With a thermal average over PBEsol's bands (fitted to HSE06's, with spin-orbit coupling), we obtain for chalcopyrite CuBS2 (carriers: holes) a HSE06 hole conductivity mass m*_cond of 0.853 m0.